With strained cells' stresses (r2SCAN), we obtain for Co3InSnS2 (R-3m) an AMSET input longitudinal modulus of 210 GPa.
Calculations on cubic Os₂HfSi (Fm3̄m, no. 225) (temperature: 900, bands: hse06, carriers: holes, doping: 19) with strained cells' stresses (r2SCAN) yield an AMSET input longitudinal modulus of 431 GPa.